Calculated properties

According to DFT-r2SCAN, rhombohedral BeB12C2 (R-3m) (spin polarisation off) has a bulk modulus of 228 GPa.
At the PET-OMat-S (machine-learned potential) level, MgZn2Cd2Te5 (P1) shows a bulk modulus of 37 GPa.
At the DFT-r2SCAN level, cubic VMn2Ge (F-43m) shows a bulk modulus of 104 GPa.
At the r2SCAN+rVV10 level, tetragonal GaMg2AgSe4 (I-42m) shows a bulk modulus of 55 GPa.
According to MACE-MPA-0+D3(BJ) (machine-learned potential), rhombohedral ordered Hg0.2Cd0.8Se0.4Te0.6 (R3m) has a bulk modulus of 41 GPa.
At the DFT-r2SCAN level, monoclinic Sc4PSeS2 (P2/m) shows a bulk modulus of 98 GPa.
According to MACE-MPA-0 (machine-learned potential), WPt5 (P4/mmm) has a bulk modulus of 261 GPa.
At the DFT-PBEsol level, BeCdSSe (Pmm2) shows a bulk modulus of 70 GPa.
At the DFT-r2SCAN level, tetragonal NbScAs (P4/nmm) shows a bulk modulus of 132 GPa.
According to DFT-r2SCAN, orthorhombic Pd4Tm3Ge4 (Immm) has a bulk modulus of 128 GPa.
According to DFT-r2SCAN, tetragonal GaInZn2Sr (I4mm) has a bulk modulus of 54 GPa.
At the DFT-r2SCAN level, tetragonal GaPt12Mn3 (P4/mmm) shows a bulk modulus of 230 GPa.